Computed values

[rigid-ion Morse (force field)] SrMgO2 (P3121): conventional cell volume = 189.1 Å³, number of atoms in the cell = 12, volume per atom = 15.76 Å³
[PET-MAD-S 1.6 (machine-learned potential)] GeHfNbSi (Pmmm, orthorhombic): conventional cell volume = 69.01 Å³, number of formula units Z = 1, volume per atom = 17.25 Å³